| crystal | space group | method | result |
|---|---|---|---|
| Ir3P2 | No. 115 | r2SCAN+rVV10 | unit cell volume 71.41 Å³; number of atoms in the cell 5; volume per atom 14.28 Å³ |
| ordered MgMn2Se2Te0.5S0.5 | No. 8 | DFT (PBEsol) | cell volume 610.8 Å³; number of atoms in the cell 24 |
| TlSr2RuO6 | No. 14 | DFT (r2SCAN) | unit-cell volume (20 atoms) 272.6 Å³ |
| Hf2Ti2BiSb | No. 107 | N12 | volume of the unit cell 239.9 Å³; number of atoms in the cell 12 |